Calculated properties

Crystal & Symmetry & Theory & Result \\
\hline
B2NbNi4 & Cmmm & r2SCAN & permittivity at 633 nm (ε1) -8.2; permittivity at 633 nm (ε2) 25 \\
F6PdSe & R-3 & r2SCAN & electron mass (in the ab plane) 5.8 m_e; electron mass (along c) 16 m_e \\
Ag3Mg3Pd2 & P-62m & r2SCAN & shear modulus 29.7 GPa; Young's modulus 80.0 GPa; Poisson ratio 0.34; density 7.37 g/cm³; hydrostatic bulk modulus 84.0 GPa; universal anisotropy index 0.13 \\
AgCuOS & P2_1/m & r2SCAN & mean Bader charge (Ag) 0.55 e; mean Bader charge (Cu) 1.16 e; mean Bader charge (O) -1.04 e; mean Bader charge (S) -0.67 e \\